Compound	Symmetry	Theory	Remark	B/G	Speed of sound (longitudinal) [km/s]	Transverse sound velocity [km/s]	Debye sound velocity v_D [km/s]	Θ_D [K]	Minimum phonon thermal conductivity [W/(m·K)]
TiPdAu6	C2/m, No. 12	DFT (r2SCAN)	metallic, and in good metals electrons carry most of the heat	4.57	3.54	1.46	1.65	191	0.55
LaPO	Cmcm, No. 63	DFT (r2SCAN)	metallic, and in good metals electrons carry most of the heat	1.82	5.06	2.85	3.17	353	0.84
ScRhInAl4	P4/mmm, No. 123	DFT (r2SCAN)	metallic, and in good metals electrons carry most of the heat	1.67	6.17	3.56	3.95	451	1.1
KSbS2	C2/c, No. 15	r2SCAN+rVV10	-	2.29	3.21	1.69	1.89	183	0.39
BaAu2SbAs	P21/m, No. 11	r2SCAN+rVV10	metallic, and in good metals electrons carry most of the heat	2.67	3.43	1.72	1.92	197	0.45
Cs3Fe2Cl9	P-3m1, No. 164	r2SCAN+U+rVV10	-	1.66	3.29	1.90	2.11	208	0.43
lutetium orthoniobate	C2/m, No. 12	DFT (r2SCAN)	-	3.77	5.75	2.55	2.88	349	1.0
Sc2Ni2Al	C2/c	DFT (r2SCAN)	metallic, and in good metals electrons carry most of the heat	2.65	5.95	2.98	3.34	395	1.0
MnFeZn6	P4/mmm, No. 123	DFT (r2SCAN)	metallic, and in good metals electrons carry most of the heat	2.08	4.76	2.57	2.87	360	0.98
KZn4SbO7	P63mc, No. 186	DFT (r2SCAN)	-	2.88	6.30	3.07	3.45	443	1.3
cubic antiperovskite Sr3GeO	-	r2SCAN+rVV10	-	1.23	4.90	3.06	3.37	342	0.71
HoPdTl	P-62m, No. 189	DFT (r2SCAN)	metallic, and in good metals electrons carry most of the heat	3.27	3.32	1.55	1.74	186	0.46
LaNb8O14	Pbam, No. 55	DFT (r2SCAN)	metallic, and in good metals electrons carry most of the heat	1.91	7.26	4.03	4.49	580	1.6
CsH3Se2O8	P21/c, No. 14	DFT (r2SCAN)	-	2.16	2.64	1.41	1.58	189	0.49
HfCr6P4	P-6m2, No. 187	DFT (r2SCAN)	metallic, and in good metals electrons carry most of the heat	1.26	6.31	3.92	4.32	543	1.4
Dy3NiGaS7	P63, No. 173	DFT (r2SCAN)	-	1.78	4.58	2.60	2.89	316	0.73
CaNbN2	R-3m, No. 166	DFT (r2SCAN)	metallic, and in good metals electrons carry most of the heat	1.40	8.53	5.16	5.71	740	2.0
Sr8Rh2Pd	P-1, No. 2	DFT (r2SCAN)	metallic, and in good metals electrons carry most of the heat	1.95	2.86	1.58	1.76	152	0.28
Sr3Al2Si4	C2/m, No. 12	DFT (r2SCAN)	metallic, and in good metals electrons carry most of the heat	1.38	5.70	3.46	3.82	396	0.85
Sc4Co3Ga	P4/mmm, No. 123	DFT (r2SCAN)	metallic, and in good metals electrons carry most of the heat	1.46	5.80	3.47	3.84	449	1.1
Ca2AlMoO6	P21/c	r2SCAN+U	-	1.90	8.39	4.67	5.20	698	2.0
TaPtS5	Cmcm, No. 63	r2SCAN+rVV10	metallic, and in good metals electrons carry most of the heat	2.22	3.49	1.85	2.07	228	0.55
La2ScSi2	P4/mbm, No. 127	DFT (r2SCAN)	metallic, and in good metals electrons carry most of the heat	1.48	5.24	3.12	3.46	349	0.74
Ba2Ca2BiSbO	I4mm, No. 107	r2SCAN+rVV10	-	1.53	3.87	2.29	2.53	241	0.48